First-principles data

formula & space group & functional & remark & result \\
\hline
tantalum niobium carbide (Ta6NbC7) & No. 166 & MACE-MPA-0 (machine-learned potential) & - & volume of the unit cell (hexagonal axes) 470.8 Å³; number of atoms in the cell 42 \\
intermetallic CaSrBi & No. 44 & PBEsol & - & volume of the conventional unit cell (Z = 4) 421.0 Å³ \\
ZrHfSbP & No. 160 & PET-OMat-S (machine-learned potential) & - & unit cell volume (hexagonal axes) 253.2 Å³; number of formula units Z 3 \\
rubidium barium rhenium nitride (RbBa2ReN4) & No. 31 & r2SCAN & - & cell volume 327.7 Å³; number of atoms in the cell 16 \\
magnesium zinc oxide (MgZn3O4) & No. 115 & r2SCAN & - & cell volume V 94.40 Å³; number of formula units Z 1 \\
rock-salt HfC & Fm-3m & LDA & - & unit cell volume (Z = 4) 95.93 Å³ \\
iron vanadium selenide (FeVSe2) & No. 115 & r2SCAN+rVV10 & - & conventional cell volume (Z = 1) 82.68 Å³; volume per atom 20.67 Å³ \\
wurtzite indium antimonide & - & MACE-MPA-0+D3(BJ) (machine-learned potential) & - & unit cell volume 138.8 Å³; number of formula units Z 2 \\
intermetallic Ti4W5 & No. 164 & PBEsol & - & unit cell volume (9 atoms) 140.4 Å³ \\
BeCd6S3Te4 & No. 160 & PET-OMat-S (machine-learned potential) & - & volume of the unit cell (hexagonal axes) 1252 Å³; number of formula units Z 3 \\
strontium titanium iodide (SrTiI2) & No. 164 & SevenNet-l3i5 (machine-learned potential) & - & cell volume V 121.8 Å³; number of atoms in the cell 4 \\
cesium scandium oxide (CsScO2) & No. 166 & SG4 & - & unit-cell volume (hexagonal axes, Z = 3) 189.5 Å³ \\
intermetallic Cu3Rh2Pt & No. 156 & MS2 & - & unit-cell volume 77.07 Å³; number of formula units Z 1 \\
cadmium hafnium tin oxide (Cd4HfSnO8) & No. 10 & r2SCAN & - & conventional cell volume (14 atoms) 180.3 Å³ \\
intermetallic FeCdSn5 & No. 40 & PET-OMat-S (machine-learned potential) & - & conventional cell volume 686.0 Å³; number of formula units Z 4 \\
Ag2O & R-3m & r2SCAN+D3(BJ) & - & unit cell volume (hexagonal axes) 251.4 Å³; number of formula units Z 6 \\
alpha-VIr & Cmmm & MACE-MPA-0 (machine-learned potential) & - & unit cell volume (8 atoms) 109.9 Å³ \\
intermetallic NpRh3Zn2 & No. 164 & r2SCAN & - & unit cell volume 92.70 Å³; number of atoms in the cell 6 \\
1T-HfSe2 & P-3m1 & r2SCAN+rVV10 & - & conventional cell volume (3 atoms) 75.66 Å³ \\
ordered ZnSe0.75S0.25 & No. 160 & r2SCAN & - & unit-cell volume (hexagonal axes, 24 atoms) 526.1 Å³ \\
CoAsS & Pca21 & r2SCAN & - & unit cell volume 172.0 Å³; number of formula units Z 4; volume per atom 14.33 Å³ \\
potassium tantalate & No. 65 & PBEsol & - & unit cell volume (Z = 4) 266.1 Å³ \\
Cu2Bi2HfO4SeS & Cmcm & SevenNet-l3i5 (machine-learned potential) & - & cell volume V 660.0 Å³; number of formula units Z 4 \\
intermetallic LaZnSn & No. 187 & r2SCAN & - & volume of the conventional unit cell (Z = 2) 158.6 Å³ \\
post-perovskite sodium nickel fluoride & - & r2SCAN & - & unit cell volume (20 atoms) 219.2 Å³ \\
gold copper germanide (Au4Cu4Ge) & No. 139 & MACE-MPA-0 (machine-learned potential) & - & volume of the unit cell 278.8 Å³; number of atoms in the cell 18 \\
gold rhenium oxide (AuReO4) & No. 88 & PBEsol & doubtful: it relaxed to a cell whose proportions differ from the given one's by over 8% & conventional cell volume 326.8 Å³; number of atoms in the cell 24; volume per atom 13.62 Å³ \\
iron aluminum silicide (Fe6AlSi5) & No. 71 & r2SCAN & - & volume of the unit cell 246.7 Å³; number of atoms in the cell 24; volume per atom 10.28 Å³ \\
rubidium zinc antimonide (RbZnSb) & No. 194 & PBE & - & conventional cell volume 208.7 Å³; number of atoms in the cell 6 \\
potassium silver vanadium sulfide (K2AgVS4) & No. 70 & BEEF-vdW & - & cell volume (Z = 8) 1783 Å³ \\
cesium zinc arsenide (CsZnAs) & No. 194 & mBEEF & - & unit cell volume (Z = 2) 189.1 Å³ \\
W3Te2Br2 & P-1 & r2SCAN+D4 & - & unit-cell volume 357.0 Å³; number of atoms in the cell 14 \\